When AgBr3 (silver bromide) (R-3m, #166) is calculated with PET-OMAD-S (machine-learned potential) (remark: without LO-TO splitting), the highest-frequency Γ mode without LO–TO splitting is 176 cm⁻¹.
When electrons in antiperovskite Ca3BiN (Pm-3m) is calculated with HSE06+SOC, the (S²σ/τ)_max at room temperature is 4.8 ×10¹⁰ W/(m K² s), the (S²σ/τ)_max at T = 600 K is 15 ×10¹⁰ W/(m K² s) and the (S²σ/τ)_max at T = 900 K is 28 ×10¹⁰ W/(m K² s).
We ran rVV10 on LuBi3O4Br4 (I4mm) and found that its harmonic average of the effective mass of holes over crystal directions is 1.285 m₀, its Hill-averaged shear modulus G_H is 23.55 GPa, its Young's modulus E in the Hill approximation is 59.48 GPa, its highest Gamma-point phonon wavenumber of the calculated cell is 520.0 cm⁻¹, its alloy formation enthalpy from the P4/nmm parent compounds LuOBr and BiOBr is 13.03 meV atom⁻¹ and its Poisson's ratio (Voigt–Reuss–Hill average) is 0.263.
When interstitial H in BaSrMgSi2O7 (P21) is calculated with r2SCAN with HSE06 band edges, the transition level ε(+1/-1) measured from the VBM is 4.20 eV and the transition level ε(+1/-1) measured down from the CBM is 2.10 eV.
When intermetallic La2Mg4CoPt (Amm2, #38) is calculated with r2SCAN, the C44 is 27.6 GPa, the C55 is 30.4 GPa and the C66 is 51.1 GPa.
When Fe4InGa (P-3m1) (1 + 1 superlattice) is calculated with r2SCAN, the mean atomic volume is 13.6 Å3/atom.
When Sr on Ag's site in AgNb3O8 (Ibam) is calculated with r2SCAN with HSE06 band edges (remark: further charges may be stable), the transition level ε(+1/0) measured from the VBM is 3.03 eV and the transition level ε(+1/0) measured down from the CBM is 0.01 eV.
We ran r2SCAN on Sr2AlIrO6 (strontium aluminum iridium oxide) (Fm-3m, #225) and found that its net magnetization is 0.00 μB/atom.